Simulation summary

NaTl3W2O8 [P-3m1] | r2SCAN meta-GGA | distance to the next valence band: 0.82 eV
hcp cobalt metal | r2SCAN+rVV10 | lattice constant a: 2.464 Å | lattice constant c: 4.004 Å; vs lab value: a = 2.507, c = 4.069 Å (293 K)
IrSb₂O₇ [No. 62], no spin | r2SCAN+rVV10 | calculated band gap: 0.00 eV
amorphous (TiO₂)₀.₆₀₄(HfO₂)₀.₂₉₇(Al₂O₃)₀.₀₉₉ | r2SCAN+rVV10 (remark: a learned potential made the glass) | density: 5.504 g/cm³ | Young's modulus: 136 GPa | mean coordination of the cations: 5.69 | mean bond length: 1.976 Å | formation energy: -3.40 eV/atom
CrGe₂Br₆ [No. 12] | r2SCAN+U+rVV10 | hole mass (along b): 2.1 m_e | hole mass (along c): 2.2 m_e
Sr₂Ir₂Ge₂B [No. 12] | r2SCAN meta-GGA | absorption of a small sphere in water (400 to 700 nm): 16 μm²/μm³ | absorption of a small sphere in water (700 to 1350 nm): 7.3 μm²/μm³
C₆H₂Al₂Cl₂O₄ [No. 2] | r2SCAN+D3(BJ) | volume: 12.3 Å³/atom
ZrRh [Cmcm] | DFT-LDA | density of states within about 0.2 eV of the Fermi level: 0.743 states/eV per atom | mean Fermi velocity: 3.927 10⁵ m/s
PbMnNpO₅ [No. 2] | r2SCAN+U | magnetisation: 0.56 T
trinickel boride [No. 62], (011)-oriented surface | the study of adsorption in HSE06+D4 (starting from r2SCAN's structures) | adsorption energy of H by HSE06+D4: -0.81 eV | adsorption energy of S by HSE06+D4: -2.17 eV | adsorption energy of H less that of S by HSE06+D4: 1.37 eV
BaYAu₂ [No. 123] | PET-OMat-S (machine-learned potential) | volume: 27.8 Å³/atom
Y3CBi [P4/mbm] | r2SCAN meta-GGA | electrons per atom (filled shells, Y 4d): 2.1 | electrons per atom (filled shells, C 2p): 3.4 | band centre from the Fermi level (filled shells, C 2p): -2.64 eV | electrons per atom (filled shells, Bi 6s): 1.6 | band centre from the Fermi level (filled shells, Bi 6s): -11.85 eV | electrons per atom (filled shells, Bi 6p): 3.7
Be₅Te₃Se₂ [No. 119] | r2SCAN+rVV10 | density: 4.82 g/cm³ | energy above competing phases: 34 meV/atom | cohesive energy: 3.86 eV/atom
NbSe2Br2 [P-1] | r2SCAN+rVV10 | field gradient Vzz (Nb): 7.26 ×10²¹ V/m² | field gradient's asymmetry (Nb): 0.37 | quadrupole coupling size (Nb): 56.1 MHz | highest NQR line (Nb): 9.26 MHz
MnFe [No. 123] | MEAM (force field) | volume: 12.1 Å³/atom
cubic perovskite BaGeO3 [Pm-3m] | HSE06 hybrid DFT | calculated band gap: 0.88 eV
Ca₂RuRh₃Si₄ [No. 115] | r2SCAN meta-GGA | interband ε2 (0.5 eV): 33 | interband ε2 (0.75 eV): 31 | interband ε2 (1 eV): 24 | interband ε2 (1.25 eV): 17 | interband ε2 (1.5 eV): 15 | interband ε2 (2 eV): 16
Am₄Pd₃Cu [No. 25] | r2SCAN meta-GGA (remark: One compound that might be among its lowest competing phases, Am10Pd21 (structure by analogy, space group C2/m, with 62 atoms in its primitive cell), went uncalculated, so the energy above the hull may be too low) | energy above hull: 10 meV/atom
BaLa₂Au [No. 99] | PET-MAD-S 1.6 (machine-learned potential) | shear modulus (Hill average): 13.26 GPa | Young's modulus (Hill average): 34.40 GPa | elastic constant C11: 54.68 GPa | elastic constant C12: 15.44 GPa | elastic constant C13: 20.19 GPa | elastic constant C33: 36.26 GPa
amorphous Al₀.₅₃Y₀.₄₇O₀.₇₆₆N₀.₄₉ | r2SCAN+rVV10 (remark: a learned potential made the glass) | electronic dielectric constant: 4.19 | static dielectric constant: 15.4
Cs₂KVI₆ [No. 225] | r2SCAN meta-GGA | net magnetic moment: 0.20 μB/atom
SmPdCd [No. 189] | r2SCAN meta-GGA | states at the Fermi level: 0.70 per eV per atom
RbPb2PuO6 [R3] | HSE06 hybrid DFT | calculated least direct gap: 2.46 eV
RbSbP₂S₆ [No. 4] | r2SCAN+rVV10 | hole mass (at 16° from c): 1.5 m_e | hole mass (at 16° from the normal to the bc plane): 2.4 m_e | hole mass (along b): 3.7 m_e